As1 Br3 Ca3 (space group Pm-3m, cubic); PET-OMat-S (machine-learned potential); unit cell volume 212.1 Å³; number of formula units Z 1
AlSiTe3 (space group R-3); r²SCAN+rVV10; unit cell volume (hexagonal axes, Z = 6) 869.1 Å³
C2 Ge1 Si1 (space group P-4m2, tetragonal); PBE; unit cell volume 45.28 Å³; number of formula units Z 1
Cu1 Mg4 Pt1 (space group I422, tetragonal); r²SCAN; cell volume V 217.8 Å³; number of formula units Z 2
Li2 Mg1 O20 Ti9 (space group Pm, monoclinic); r²SCAN; volume of the conventional unit cell (Z = 1) 359.4 Å³
Cd2 Cu1 S4 Sn1 (space group Imm2, orthorhombic); rev-vdW-DF2; volume of the conventional unit cell 341.4 Å³; number of atoms in the cell 16
Fe1 La2 O6 Ti1 (space group P4/mmm, tetragonal); PBE (remark: doubtful: the cells may be in different spin or electronic states, so their differences needn't come from the stated change); unit-cell volume (Z = 1) 119.4 Å³; volume per atom 11.94 Å³
Hf2 Se6 V1 (space group C2/m, monoclinic); PBE+D3(BJ); unit-cell volume 402.5 Å³; number of formula units Z 2
InB5N6 (space group Cm); r²SCAN; cell volume V 188.9 Å³; number of formula units Z 2
NiSe6IBr (space group P1); r²SCAN+rVV10; unit-cell volume (Z = 1) 242.3 Å³
Co1 Nb1 V4 (space group F-43m, cubic); optPBE-vdW; conventional cell volume (Z = 4) 341.2 Å³; volume per atom 14.22 Å³
NbRu2Al (space group P4/mmm); PET-OMAD-S (machine-learned potential); cell volume V (Z = 1) 57.41 Å³; volume per atom 14.35 Å³